First-principles data

We ran PBEsol on AgCNO [No. 160] and found that its cell volume V (hexagonal axes, Z = 3) is 174.9 Å³.
When InAl2P3 [Cc] is calculated with MACE-MPA-0+D3(BJ) (machine-learned potential), the cell volume V is 527.1 Å³ and the number of atoms in the cell is 24.
When ordered In₀.₂₅Ga₀.₂₅Al₀.₅N [No. 160] is calculated with PBEsol, the cell volume V (hexagonal axes, 24 atoms) is 285.1 Å³.
When Ge₂MgS₂Sb₂ [No. 164] is calculated with r²SCAN+rVV10, the cell volume V is 180.7 Å³ and the number of atoms in the cell is 7.
We ran PET-MAD-S 1.6 (machine-learned potential) on Y2CdP2Br2 [R3m] and found that its cell volume V (hexagonal axes) is 1234 Å³ and its number of formula units Z is 6.
When Hf18Sn5OsO48 [C2] is calculated with r2SCAN, the cell volume V is 1745 Å³ and the number of formula units Z is 2.
When TiPS [Immm] is calculated with r²SCAN+rVV10, the cell volume V is 183.8 Å³ and the number of atoms in the cell is 12.
When AlCdInTe₄ [No. 82] is calculated with HSE06, the cell volume V (14 atoms) is 482.3 Å³.
We ran PBE on AsTa [No. 43] and found that its cell volume V (Z = 8) is 282.2 Å³.
We ran SevenNet-l3i5 (machine-learned potential) on AuMoNiTi [No. 99] and found that its cell volume V (Z = 1) is 61.48 Å³.
We ran r2SCAN on BK₃P₂ [No. 15] and found that its cell volume V is 730.1 Å³ and its number of atoms in the cell is 24.
When Ge₂Ni₃Pd₃Si [No. 189] is calculated with SG4, the cell volume V (9 atoms) is 115.8 Å³ and the volume per atom is 12.86 Å³.
We ran HSE06 on GeSSc₂ [No. 122] and found that its cell volume V is 426.3 Å³ and its number of atoms in the cell is 16.
When Cu6Sn [R-3m] is calculated with GFN1-xTB (tight binding), the cell volume V (hexagonal axes, 21 atoms) is 295.4 Å³ and the volume per atom is 14.07 Å³.
When In₇Pb₂ [No. 162] is calculated with PBEsol, the cell volume V (9 atoms) is 240.3 Å³.
We ran r2SCAN on AlNbO₆Pt [No. 149] and found that its cell volume V is 92.52 Å³ and its number of formula units Z is 1.
We ran r²SCAN+rVV10 on CaCd₂ClHHg₂O₅ [No. 12] and found that its cell volume V is 754.6 Å³ and its number of atoms in the cell is 48.
When Ag₄I₂Se₂Sr [No. 123] is calculated with PBEsol, the cell volume V is 262.4 Å³ and the number of formula units Z is 1.
When BiIS [No. 156] is calculated with PET-OMat-S+D3(BJ) (machine-learned potential), the cell volume V is 95.52 Å³ and the number of atoms in the cell is 3.
When β-Ga₂O₃ [No. 12] is calculated with GFN1-xTB (tight binding), the cell volume V (Z = 4) is 223.7 Å³ and the volume per atom is 11.18 Å³.
When HfO₈SrV₂ [No. 12] is calculated with HSE06, the cell volume V (24 atoms) is 372.6 Å³ and the volume per atom is 15.53 Å³.
We ran r2SCAN on Cr₂CuPd₉ [No. 123] and found that its cell volume V (12 atoms) is 174.6 Å³ and its volume per atom is 14.55 Å³.
We ran MACE-MPA-0 (machine-learned potential) on ordered Mg₀.₂₅Cd₀.₇₅S [No. 11] and found that its cell volume V (16 atoms) is 322.0 Å³ and its volume per atom is 20.12 Å³.
We ran PET-OMAD-S (machine-learned potential) on Ba₂BrSb [No. 166] and found that its cell volume V (hexagonal axes, Z = 3) is 489.1 Å³ and its volume per atom is 40.76 Å³.